First-principles data

Fe₂MoO₆ (space group Cc) was studied in r²SCAN+U, where its conventional cell volume equals 781.2 Å³ and its number of atoms in the cell equals 72.